DFT results

| crystal | space group | functional | remark | E_f [eV/atom] |
|---|---|---|---|---|
| CsInTe2 | I-4m2 | MS2 | doubtful: it includes the strain energy of another functional's geometry | -0.73 |